At the PBE level, SnO2 [C2/c] shows a volume of the conventional unit cell of 403.5 Å³ and a number of formula units Z of 8.

At the MACE-MPA-0 (machine-learned potential) level, ordered W$_{0.75}$Mo$_{0.25}$O$_3$ [No. 75] shows a volume of the conventional unit cell of 230.0 Å³ and a number of atoms in the cell of 16.

According to r2SCAN+U, CaFeF$_5$ [No. 14] has a volume of the conventional unit cell of 397.6 Å³ and a number of formula units Z of 4.

At the r2SCAN level, Z-phase CrTaN [No. 129] shows a volume of the conventional unit cell of 66.66 Å³ and a number of atoms in the cell of 6.